SevenNet-l3i5 (machine-learned potential) gives trigonal AuInPd₃Sn (space group P3m1, no. 156) a volume of the unit cell of 106.5 Å³ and a number of atoms in the cell of 6.

PBE gives triclinic Co₂Hf₂O₁₁Ta₂ (space group P1̄, no. 2) a cell volume of 226.8 Å³ and a number of formula units Z of 1.

r2SCAN predicts that orthorhombic ordered Pd₂Sn₀.₅Ge₀.₅ (space group Pnma, no. 62) has a unit cell volume (24 atoms) of 387.1 Å³.

r²SCAN+rVV10 predicts that trigonal Cl₆InNaTh (space group P3̄1c, no. 163) has a volume of the unit cell of 570.8 Å³ and a number of formula units Z of 2.